First-principles data

Zn2Li9P2F7 (#44) by DFT (r2SCAN) → magnetic moment per formula unit 0.00 μB
NiTa2P2 (#194) by DFT (PBE) → magnetic moment per formula unit 0.00 μB